* RuCuAl2 (P4/mmm, #123): WC density of states within about 0.2 eV of the Fermi level 0.298 states/eV per atom, mean Fermi velocity 6.620 10⁵ m/s